First-principles data

MoZrS4 (Pm), -1.5% isotropic strain within the (001) plane | GFN1-xTB (tight binding) (remark: doubtful: it relaxed to a cell whose proportions differ from the given one's by over 8%) | calculated minimum direct band gap 0.215 eV
CuLi3I4 (Amm2) | HSE06 | calculated electronic band gap 3.79 eV